Computed values

## Zn2Sn3Sb2O13 (space group P-1), (111) surface
DFT (r2SCAN) results
remark: may be polar
surface energy σ: 1.38 J/m2

## monoclinic C₁₄H₉CuNO₅ (space group P2₁, No. 4)
r2SCAN+rVV10 results
average Bader volume of N: 11.4 Å³
average Bader volume of H: 5.8 Å³
average Bader volume of Cu: 11.1 Å³
average Bader volume of C: 9.2 Å³
average Bader volume of O: 15.4 Å³

## cubic Pt (platinum) (space group Fm3̄m, No. 225)
DFT (r2SCAN) results
reflectivity for light of wavelength 450 nm: 72 %
reflectivity for light of wavelength 550 nm: 78 %
reflectivity for light of wavelength 633 nm: 79 %
reflectivity for light of wavelength 650 nm: 80 %

## Fm3̄m LaTe(100)/P6₃/mmc SrAgP(101̄2)
r2SCAN+rVV10 results
remark: this method failed a lab check: work of separation
ideal work of separation (W_sep): 0.97 J/m2

## orthorhombic Bi1 Cr1 Nb1 O6 (space group Cmm2, No. 35)
r2SCAN+U results
Curie–Weiss temperature: -40 K

## bixbyite-type thulium(III) sulfide
GW (G0W0@r2SCAN) results
remark: 4f levels left out
computed bandgap energy: 3.87 eV
measured: Tm2S3 (cubic): band gap 2.43 eV

## triclinic Ag2 Cl8 Pu1 Sr1 (space group P1̄, No. 2)
r2SCAN+rVV10 results
hull distance: 56 meV/atom
cohesive energy E_c: 3.67 eV/atom
D_calc: 4.21 g/cm³
E_form (SOC): -1.806 eV/atom

## Zr₂Co₀.₅Ir₀.₅ (space group I4/mcm, No. 140), chemically disordered alloy
DFT (r2SCAN) results
alloy mixing energy E_mix: -1.3 meV/atom
regular solution parameter Ω: -0.015 eV per shared site
D_calc: 8.74 g/cm³
relative volume of mixing ΔV_mix/V_Vegard: 0.2 %

## B-type pentoxide-type Ta₂O₅(110) with a NiAl(110) overlayer
r2SCAN+rVV10 results
remark: this method failed its lab check
separation work: 0.98 J/m2
work of adhesion (lesser of the work of separation and twice the metal surface energy): 0.98 J/m2
angle of contact: 121 °

## (Bi₀.₉₄₄₅In₀.₀₅₅₅)₂Se₃ (space group R3̄m, No. 166), chemically disordered alloy
r2SCAN+rVV10 results
alloy mixing energy E_mix: 1.2 meV/atom
regular solution parameter Ω: 0.060 eV per shared site
D_calc: 7.41 g/cm³
relative volume of mixing ΔV_mix/V_Vegard: 0.0 %

## tetragonal AuCl (gold(I) chloride) (space group I4₁/amd, No. 141), vacancy on the Au sublattice, at the chemical potentials of the host's decomposition phases
r2SCAN+rVV10 with HSE06 band edges results
remark: further charges may be stable
defect formation energy ΔH_D,q (q = 0, E_F = E_V): 0.61 eV
defect formation energy ΔH_D,q (q = -1, E_F = E_V): 0.88 eV

## rhombohedral Ge1 N1 Ti2 (space group R3̄m, No. 166)
DFT (PBEsol) results
V/N: 12.7 Å3/atom